| compound | space group | theory | cell volume (18 atoms) [Å³] |
|---|---|---|---|
| Hf2Nb3Ge4 | P21/c | r²SCAN | 311.8 |